First-principles data

Formula	Space group	Functional	Result
Au2CuAgIn8	I4/mmm	MACE-MPA-0 (machine-learned potential)	volume of the conventional unit cell 582.6 Å³; number of formula units Z 2
MgZn3Te4	Pm	PBEsol+U	volume of the conventional unit cell (8 atoms) 232.3 Å³